BaLa₂SnO₆ in R3, rhombohedral, on the lattice of SrLa2SnO6 by MACE-MPA-0 (machine-learned potential) => lowest zone-centre optic mode frequency (negative when imaginary) 94.16 cm^-1
CaLa4Si3O13 in P63 by r²SCAN => ordinary refractive index 1.887, n (E ∥ c) 1.867; vs experimental value: CaLa4Si3O13 (P63/m): refractive index = 1.857 (single crystal, in the basal plane, Nd-doped laser crystal), refractive index = 1.823 (single crystal, along c, Nd-doped laser crystal)
YZrCu₆ in Pmm2, orthorhombic by r²SCAN => Y 4d projected DOS at the Fermi level (states/eV per Y atom) 0.82, Zr 4d projected DOS at the Fermi level (states/eV per Zr atom) 1.88, Cu 3d projected DOS at the Fermi level (states/eV per Cu atom) 0.12
CaLa6Te8 in Fm-3m by r2SCAN+rVV10 => volume-normalized absorption cross section of a small nanosphere in water (400–700 nm) 6.3 μm²/μm³, volume-normalized absorption cross section of a small nanosphere in water (700–1350 nm) 19 μm²/μm³
Ca5Sn2P6 in Pbam by r²SCAN => modulus of rigidity 26.2 GPa, Young modulus 67.7 GPa, Poisson's ratio 0.29, density ρ 3.34 g/cm^3, incompressibility K 54.3 GPa, A^U 2.0
W2NiB2 in Immm, (010) surface, 9.1 Å film by r²SCAN => density of states N(E) averaged over approximately EF ± 0.2 eV 0.326 states/eV per atom
Ti₂Pt₂AlSb(112) in I4̄2d, tetragonal, top layer AlSb, then Pt, from the bulk band edges by HSE06 => surface ionization energy 5.2 eV
Au₃TaSeS₃ in R3m, rhombohedral by PBEsol => bulk modulus B0 40 GPa
SrAs₂O₆ in P3̄1m, trigonal, at 600 K by r²SCAN => frequency below which phonons contribute 50% of κL in 100 nm grains 111 cm^-1, frequency below which phonons contribute 90% of κL in 100 nm grains 383 cm^-1
Y5PtAu4 in P4/mmm by r²SCAN => bandwidth of hyperbolic dispersion 0.00 eV, mean interband ε″ (800–2500 nm) 25
Zr₄ZnGaC₂(112̄0) in P6̄m2, hexagonal, 4.9 Å film by r2SCAN+SOC => density of states N(E) averaged over approximately EF ± 0.2 eV 0.837 states/eV per atom
Cs₂TlFeF₆ in Fm3̄m, cubic by r2SCAN+U and HSE06 => electronic contribution to the dielectric constant 2.62, vibrational part of the static dielectric constant 9.48, index of refraction (n) 1.62, birefringence 0.000, below-bandgap Fresnel reflectance 0.056, electronic polarizability 16.4 Å³ per formula unit
Na₂PbTcCl₈ in P2/m, monoclinic by r2SCAN+rVV10 => electron effective mass 34.00 m_0
cubic TiAl₃ by WC => average volume per atom 15 A^3/atom
La₃Te₂S in P3̄m1, trigonal by r²SCAN => electron-phonon interaction constant λel-ph 0.45, share of the total EPC constant due to the three lowest-frequency phonon branches 29 %, Tc 0.42 K, superconducting critical temperature Tc (anisotropic calculation) 0.47 K, Tc (McMillan) 0.48 K, Allen–Dynes Tc 0.49 K
LaCu₃Al₂ in Cmmm, orthorhombic by r²SCAN => number of 3p electrons per aluminum atom in filled states 2.5, band center ε_3p − EF of occupied Al states -3.05 eV